First-principles data

Task: estimate the DFT-r2SCAN result for Ti3RhZn2 (P4mm).
Answer: field gradient Vzz (Rh) -9.36 ×10²¹ V/m² and field gradient's asymmetry (Rh) 0.00

Task: estimate the DFT-r2SCAN result for Y₅Rh₂Sn (No. 140).
Answer: field gradient Vzz (Rh) -5.86 ×10²¹ V/m², field gradient's asymmetry (Rh) 0.23, field gradient Vzz (Sn) -2.53 ×10²¹ V/m² and field gradient's asymmetry (Sn) 0.00

Q: What does DFT-r2SCAN give for Y2Pd3AuSn4 (P-4m2)?
A: The field gradient Vzz (Y) is 2.90 ×10²¹ V/m² and the field gradient's asymmetry (Y) is 0.26.

Q: What does DFT-r2SCAN give for Y₂Ag₃BiS₆ (No. 12)?
A: The field gradient Vzz (Y) is 2.35 ×10²¹ V/m², the field gradient's asymmetry (Y) is 0.16, the field gradient Vzz (Bi) is 2.34 ×10²¹ V/m², the field gradient's asymmetry (Bi) is 0.71, the quadrupole coupling size (Bi) is 23.9 MHz and the highest NQR line (Bi) is 3.81 MHz.

Q: What does DFT-r2SCAN give for K₂ScTe₃O₁₂ (No. 166)?
A: The field gradient Vzz (K) is -0.09 ×10²¹ V/m², the field gradient's asymmetry (K) is 0.00, the quadrupole coupling size (K) is 0.133 MHz, the highest NQR line (K) is 0.067 MHz, the field gradient Vzz (Sc) is -0.20 ×10²¹ V/m² and the field gradient's asymmetry (Sc) is 0.00.

Q: What does DFT-r2SCAN give for Y₂Ni₂Al (No. 15)?
A: The field gradient Vzz (Y) is 5.60 ×10²¹ V/m², the field gradient's asymmetry (Y) is 0.49, the field gradient Vzz (Ni) is 4.13 ×10²¹ V/m², the field gradient's asymmetry (Ni) is 0.25, the quadrupole coupling size (Ni) is 16.2 MHz and the highest NQR line (Ni) is 8.18 MHz.

Q: What does r2SCAN+rVV10 give for meridianiite-type MgCrO₄·11H₂O?
A: The field gradient Vzz (Cr) is 0.84 ×10²¹ V/m², the field gradient's asymmetry (Cr) is 0.30, the quadrupole coupling size (Cr) is 3.05 MHz and the highest NQR line (Cr) is 1.55 MHz.

Q: What does DFT-r2SCAN give for ScWB₄ (No. 71)?
A: The field gradient Vzz (Sc) is 1.81 ×10²¹ V/m², the field gradient's asymmetry (Sc) is 0.38, the quadrupole coupling size (Sc) is 9.61 MHz, the highest NQR line (Sc) is 2.03 MHz, the field gradient Vzz (W) is -10.1 ×10²¹ V/m² and the field gradient's asymmetry (W) is 0.75.

Q: What does DFT-r2SCAN give for ScZr₄Se₈ (No. 166)?
A: The field gradient Vzz (Sc) is 0.73 ×10²¹ V/m², the field gradient's asymmetry (Sc) is 0.00, the quadrupole coupling size (Sc) is 3.90 MHz and the highest NQR line (Sc) is 0.835 MHz.

Task: estimate the r2SCAN+rVV10 result for BiGe2Te4 (Cmcm).
Answer: field gradient Vzz (Bi) 11.0 ×10²¹ V/m², field gradient's asymmetry (Bi) 0.07, quadrupole coupling size (Bi) 112 MHz, highest NQR line (Bi) 18.7 MHz, field gradient Vzz (Ge) -3.28 ×10²¹ V/m² and field gradient's asymmetry (Ge) 0.13

Q: What does DFT-r2SCAN give for LiUNbO₆ (No. 14)?
A: The field gradient Vzz (Li) is -0.23 ×10²¹ V/m², the field gradient's asymmetry (Li) is 0.11, the quadrupole coupling size (Li) is 0.227 MHz, the highest NQR line (Li) is 0.114 MHz, the field gradient Vzz (U) is 73.4 ×10²¹ V/m² and the field gradient's asymmetry (U) is 0.19.

Q: What does DFT-r2SCAN give for SrAu₂In₂ (No. 62)?
A: The field gradient Vzz (Sr) is 2.09 ×10²¹ V/m², the field gradient's asymmetry (Sr) is 0.15, the quadrupole coupling size (Sr) is 15.4 MHz and the highest NQR line (Sr) is 2.56 MHz.